Computed values

## hexagonal Al₁₂CaO₁₉ in P6₃mc, absolute temperature 600 K
r2SCAN meta-GGA results
phonon frequency at 50% of cumulative κ_lat (grain size 100 nm): 255 cm⁻¹
phonon frequency at 90% of cumulative κ_lat (grain size 100 nm): 563 cm⁻¹